{"formula": "BaPtSb", "sg": "P-6m2, #187", "xc": "r²SCAN+rVV10", "bulk modulus B [GPa]": 67}